Calculated properties

According to MACE-MPA-0 (machine-learned potential), PtV₂Si₂ [No. 127] (remark: without LO-TO splitting) has a highest phonon wavenumber at q = 0 (without LO–TO splitting) of 405 cm^-1.